- C<sub>2</sub>HfNbTa<sub>2</sub> (P-1): DFT-PBEsol cell volume 169.6 Å³, number of atoms in the cell 12
- BiBrS (P2<sub>1</sub>/m): r²SCAN+D3(BJ) cell volume (Z = 2) 182.6 Å³